[r²SCAN+rVV10] BaTeSe3 (011) surface (Pnma), terminated by half a plane of Te over Se, from the bulk band edges: surface ionisation energy = 5.4 eV
[DFT-LDA] SrSbO2Cl (010) surface (P2_1/m), 8.3 Å film: surface ionisation energy = 5.7 eV
[HSE06 hybrid DFT] Na2LiGaAs2 (130) surface (Cmce), terminated by Na over As, Na, LiGa, As, Na and As, from the bulk band edges: surface ionisation energy = 3.4 eV
[rVV10] Y2CBr2 (R-3m), sheet, 3 layers: surface ionisation energy = 5.8 eV
[HSE06 hybrid DFT] Ba2WO5 (001) surface (Pnma), terminated by Ba over O, from the bulk band edges: surface ionisation energy = 4.7 eV
[HSE06 hybrid DFT] Ba2Cd(HPO4)2(H2PO4)2 (P21/c), (001) surface, ending in O over O, Ba (out of BaO) and O, from the bulk band edges: surface ionisation energy = 7.5 eV
[r2SCAN meta-GGA] Gd5Y3O12 (101) surface (I2_12_12_1), terminated by GdO2 over Y2O, from the bulk band edges: surface ionisation energy = 5.0 eV
[r2SCAN meta-GGA] Rb2In3 (110) surface (I4/mmm), terminated by In over RbIn, from the bulk band edges: surface ionisation energy = 3.2 eV